DFT results

Task: estimate the r²SCAN, harmonic result for lithium aluminate (LiAlO2) (P-4m2) (element: Li).
Answer: ratio of the lowest phonon gap's upper edge to its lower (1 if there is no gap) by r2SCAN 1, zero-point energy by r2SCAN 89.8 meV per atom, vibrational entropy at 298 K by r2SCAN 46.8 J/(mol K), mean frequency of Li's vibrations by r2SCAN 462 cm⁻¹, mean force constant of Li by r2SCAN 92 N/m and root-mean-square displacement of Li along one axis at 0 K by r2SCAN 0.0759 Å
Experimentally, LiAlO2 (phase not stated) has a standard entropy of 53.35 J/(mol K) (298 K).

Task: estimate the r²SCAN+U result for Li2VF6 (P42/mnm).
Answer: vibrational entropy (50 K) 9.0 J/(mol K), vibrational entropy (100 K) 41.4 J/(mol K), vibrational entropy (200 K) 118.8 J/(mol K), vibrational entropy (298 K) 184.5 J/(mol K), vibrational entropy (600 K) 323.1 J/(mol K) and vibrational entropy (1000 K) 433.8 J/(mol K)

Q: What does DFT-r2SCAN give for Ga4SnO8 (C2/m)?
A: The isochoric heat capacity (50 K) is 27 J/(mol K), the isochoric heat capacity (100 K) is 90 J/(mol K), the isochoric heat capacity (200 K) is 183 J/(mol K), the isochoric heat capacity (298 K) is 238 J/(mol K), the isochoric heat capacity (600 K) is 296 J/(mol K) and the isochoric heat capacity (1000 K) is 313 J/(mol K).

Q: What does DFT-r2SCAN give for Ta3Fe7NiPt (P3m1)?
A: The energy above hull is 55 meV/atom, the cohesive energy is 5.71 eV/atom, the states at Fermi level is 1.03 per eV per atom, the unenhanced Sommerfeld coefficient is 29.0 mJ/(mol K²), the density is 12.55 g/cm³ and the formation energy with spin-orbit coupling is -0.139 eV/atom.

Q: What does DFT-r2SCAN give for Ba2Zn2Ge (C2/m)?
A: The energy above hull is 75 meV/atom, the cohesive energy is 2.58 eV/atom, the states at Fermi level is 0.50 per eV per atom, the unenhanced Sommerfeld coefficient is 5.85 mJ/(mol K²) and the density is 5.12 g/cm³.

Q: What does DFT-r2SCAN give for D022 TiAl3 (I4/mmm)?
A: The lowest optical phonon at the zone centre (negative if imaginary) is 205.5 cm⁻¹, the mean linear thermal expansion coefficient at 300 K is 9.930 10⁻⁶/K, the thermal expansion coefficient across the c axis at 300 K is 9.894 10⁻⁶/K, the thermal expansion coefficient along the c axis at 300 K is 10.00 10⁻⁶/K, the mean Grüneisen parameter at 300 K is 1.475 and the heat capacity at constant pressure at 300 K is 89.12 J/(mol K).
As measured, TiAl3 (I4/mmm) has a linear thermal expansion coefficient of 13.5 10⁻⁶/K, a linear thermal expansion coefficient of 14 10⁻⁶/K and a heat capacity of 98.38 J/(mol K) (298 K).

Task: estimate the DFT-r2SCAN result for Cu3GeCl2F6 (C2/m).
Answer: energy above hull 42 meV/atom, cohesive energy 3.67 eV/atom, states at Fermi level 0.39 per eV per atom, unenhanced Sommerfeld coefficient 11.0 mJ/(mol K²) and density 4.42 g/cm³

Q: What does DFT-r2SCAN give for CaYAgSe3 (P21/m)?
A: The isochoric heat capacity (50 K) is 60.0 J/(mol K), the isochoric heat capacity (100 K) is 112.2 J/(mol K), the isochoric heat capacity (200 K) is 138.6 J/(mol K), the isochoric heat capacity (298 K) is 144.6 J/(mol K), the isochoric heat capacity (600 K) is 148.2 J/(mol K) and the isochoric heat capacity (1000 K) is 149.4 J/(mol K).